Simulation summary

## HfIn₅Ir (P4/mmm)
vdW-DF-C09 results
formation energy: -0.09 eV per atom

## Gd3TaO7 (Pnma)
r²SCAN results
volume: 13.7 Å³ per atom

## Se₂Si (P4₁2₁2)
PET-OMat-S (machine-learned potential) results
highest zone-centre vibration of the computed cell: 385.4 cm⁻¹

## Ca₂O₁₆Zr₇ (R3̄), (011̄2) surface, top layer O, then O and Zr, from the bulk band edges
r²SCAN results
surface ionization energy: 6.25 eV

## Fe₃GeN (Cmcm)
r²SCAN results
volume: 11.2 Å³ per atom

## GaMnRuV (F4̄3m), 99Ru Mössbauer parameters
r²SCAN results
isomer shift against Ru metal (Ru): -0.20 mm/s
quadrupole coupling (Ru): -0.15 mm/s
field gradient Vzz (Ru): -1.87 ×10²¹ V/m²
field gradient's asymmetry (Ru): 0.00

## BaAm2Si2S8 (Cc)
r²SCAN results
energy above hull: 16 meV/atom
cohesive energy: 4.59 eV/atom
density: 4.81 g/cm³
formation energy with spin-orbit coupling: -1.561 eV/atom

## NaReO4 (I41/a)
r2SCAN + spin-orbit coupling results
valence spin splitting: 0.00 meV
valence spin splitting coefficient α: 0.00 eV Å
conduction spin splitting: 0.00 meV
conduction spin splitting coefficient α: 0.00 eV Å